First-principles data

derived from the RPA on the spins' coupling (on r2SCAN+U's orbitals) gives Cs2V5O13 in I4mm (remark: too small to rank the orders) a RPA energy of the ferromagnetic state relative to the most stable antiparallel order of 4 meV per magnetic atom.
derived from the RPA on the spins' coupling (on r2SCAN+U's orbitals) predicts that BiNiO(AsO₄) in No. 2 (remark: too small to rank the orders) has a RPA energy of the ferromagnetic state relative to the most stable antiparallel order of 2.7 meV per magnetic atom.
derived from the RPA on the spins' coupling (on r2SCAN+U's orbitals) gives MnSiO₃ in No. 148 a RPA energy of the ferromagnetic state relative to the most stable antiparallel order of 65 meV per magnetic atom.